Mg31GaAsSe31 [R3m] by HSEsol => unit cell volume (hexagonal axes, Z = 3) 4961 Å³
NbPd [P4/mmm] by PET-OMAD-S (machine-learned potential) => unit cell volume (Z = 1) 31.41 Å³
BiIn2 [Fm-3m] by DFT (PBE) => unit cell volume 416.8 Å³, number of atoms in the cell 12, volume per atom 34.74 Å³
MnFeGe2 [Amm2] by DFT (r2SCAN) => unit cell volume 2477 Å³, number of formula units Z 40, volume per atom 15.48 Å³
BaSrBi10 [C2/m] by HISS (remark: doubtful: it relaxed to a cell whose proportions differ from the given one's by over 8%) => volume of the unit cell 843.0 Å³, number of formula units Z 2
Cs3US4 [P2/c] by r²SCAN+rVV10 => unit cell volume 553.1 Å³, number of formula units Z 2
Rb2TlTcI8 [P2/m] by r²SCAN+rVV10 => cell volume V (12 atoms) 507.2 Å³, volume per atom 42.27 Å³
Tl2SeO3 [C2/m] by r²SCAN+rVV10 => volume of the conventional unit cell 469.2 Å³, number of formula units Z 4, volume per atom 19.55 Å³
Sn(SeO4)2 [P-3] by HSEsol => unit cell volume 156.8 Å³, number of formula units Z 1, volume per atom 14.25 Å³
KTa8C8 [I4/mmm] by DFT (r2SCAN) => unit cell volume (34 atoms) 429.4 Å³
MoOF4 [I4] by r²SCAN+rVV10 => cell volume V 158.5 Å³, number of atoms in the cell 12, volume per atom 13.21 Å³
Hf2In [I4/mmm] by DFT (r2SCAN) => unit cell volume (Z = 2) 131.3 Å³, volume per atom 21.88 Å³
InGa5PAs5 [P3m1] by DFT (r2SCAN) => unit cell volume (Z = 1) 278.8 Å³
rock-salt InN [Fm-3m] by MACE-MPA-0 (machine-learned potential) => cell volume (Z = 4) 103.5 Å³
ZrTi2Si2 [P4/mbm] by r²SCAN+SOC => unit cell volume 162.8 Å³, number of atoms in the cell 10, volume per atom 16.28 Å³
Lu8Al4C9 [P2/m] by DFT (r2SCAN) => cell volume V (Z = 1) 304.7 Å³
Sc4PSeS2 [Cmmm] by DFT (r2SCAN) => cell volume V (Z = 2) 300.5 Å³
Al7P3AsSb3 [R3m] by DFT (PBEsol) => unit cell volume (hexagonal axes, 42 atoms) 1021 Å³
Ag4Al3 [R3] by SOGGA => conventional cell volume (hexagonal axes) 334.2 Å³, number of atoms in the cell 21, volume per atom 15.91 Å³
Co3NiSi8 [Cmmm] by DFT (PBE) => volume of the conventional unit cell 309.4 Å³, number of atoms in the cell 24, volume per atom 12.89 Å³
V4O7F5 [P1] by r²SCAN+U => cell volume (16 atoms) 195.8 Å³
Zn2Cd2S2SeTe [Pm] by Stillinger-Weber (force field) => cell volume 200.7 Å³, number of atoms in the cell 8
CuZnCl4 [P-1] by r²SCAN+rVV10 => unit cell volume (Z = 1) 126.0 Å³
CdHg3Se3Te [Cm] by PET-OMAD-S (machine-learned potential) => volume of the unit cell (16 atoms) 481.2 Å³, volume per atom 30.07 Å³